DFT results

Within r2SCAN+rVV10, CsNaPdAs2 (Cmcm, orthorhombic) is found to have a distance to the convex hull of 1 meV per atom, a cohesive energy (E_coh) of 3.10 eV atom⁻¹ and a theoretical density of 5.14 g/cc.